First-principles data

r2SCAN+rVV10 gives Zn3In3GaAs4Te3 (R3) a net magnetic moment μ of 0.0 Bohr magnetons per atom. HSE06+D3 gives famatinite-type In3GaAs4 (I-42m) a net magnetic moment μ of 0.0 Bohr magnetons per atom. HSE12s gives FeCo3Si2 (C2/m) (at 7.5 gigapascals) a net magnetic moment μ of 1.2 Bohr magnetons per atom. DFT (r2SCAN) predicts that Ca4SnO5 (P-3m1) has a net magnetic moment μ of 0.0 Bohr magnetons per atom. r2SCAN+rVV10 gives MnSi4Te2 (P-3m1) a net magnetic moment μ of 0.0 Bohr magnetons per atom. Measurements on MnFe2O4 (Fd-3m) find a saturation moment per atom of 0.657 μB (spinel). r2SCAN+U predicts that spinel MnFe2O4 (Fd-3m) has a net magnetic moment μ of 0.7 Bohr magnetons per atom. hybrid DFT (HSE06) predicts that Co2Ag2Ir3 (Cm) (remark: doubtful: it relaxed to a cell whose proportions differ from the given one's by over 8%) has a net magnetic moment μ of 0.9 Bohr magnetons per atom. r2SCAN+U predicts that Sr6Y3Cu8FeO22 (P2/m) (remark: the magnetic order is undecided) has a net magnetic moment μ of 0.1 Bohr magnetons per atom.